r2SCAN+rVV10 predicts that Li2C2O2N8·4H2O (P-1, #2) has a gravimetric heat capacity at constant volume (298 K) of 1.25 J/(g K).

DFT-r2SCAN gives Ba3Ge6O9N4 (P3, #143) an E_hull of 1 meV atom⁻¹, an E_coh of 5.13 eV/atom and a ρ of 5.07 g/cc.